DFT results

Ba(OH)I·4H2O [P-1] by r2SCAN+rVV10 -> percent change of axes for 1 percent of volume (a) 0.27, percent change of axes for 1 percent of volume (b) 0.45, percent change of axes for 1 percent of volume (c) 0.26
O6P2Sr [P2_1/c] by r2SCAN -> percent change of axes for 1 percent of volume (a) 0.27, percent change of axes for 1 percent of volume (b) 0.39, percent change of axes for 1 percent of volume (c) 0.34
Ca3OSi [Imma] by r2SCAN -> percent change of axes for 1 percent of volume (a) 0.33, percent change of axes for 1 percent of volume (b) 0.33, percent change of axes for 1 percent of volume (c) 0.34
CrSi2-type HfSn2 by r2SCAN -> percent change of axes for 1 percent of volume (a) 0.37, percent change of axes for 1 percent of volume (c) 0.27
alpha-Si4Zr5 by r2SCAN -> percent change of axes for 1 percent of volume (a) 0.32, percent change of axes for 1 percent of volume (c) 0.37
CdHgSe2 [P3m1] by r2SCAN+rVV10 -> percent change of axes for 1 percent of volume (a) 0.34, percent change of axes for 1 percent of volume (c) 0.32
Cu2FeGeSe4 [I-42m] by r2SCAN -> percent change of axes for 1 percent of volume (a) 0.31, percent change of axes for 1 percent of volume (c) 0.38
layered perovskite Ca3O7Ti2 by r2SCAN -> percent change of axes for 1 percent of volume (a) 0.23, percent change of axes for 1 percent of volume (b) 0.34, percent change of axes for 1 percent of volume (c) 0.43
CaO4Ti2 [Cmcm] by r2SCAN+U -> percent change of axes for 1 percent of volume (a) 0.36, percent change of axes for 1 percent of volume (b) 0.33, percent change of axes for 1 percent of volume (c) 0.31
Ba4Bi3O10 [I4/mmm] by r2SCAN -> percent change of axes for 1 percent of volume (a) 0.34, percent change of axes for 1 percent of volume (c) 0.31
Bi2Cs3 [C2/c] by r2SCAN+rVV10 -> percent change of axes for 1 percent of volume (a) 0.36, percent change of axes for 1 percent of volume (b) 0.36, percent change of axes for 1 percent of volume (c) 0.32
Sr2Sn [Pnma] by r2SCAN -> percent change of axes for 1 percent of volume (a) 0.54, percent change of axes for 1 percent of volume (b) 0.20, percent change of axes for 1 percent of volume (c) 0.26
BaCaO4 [P-1] by r2SCAN -> percent change of axes for 1 percent of volume (a) 0.34, percent change of axes for 1 percent of volume (b) 0.37, percent change of axes for 1 percent of volume (c) 0.27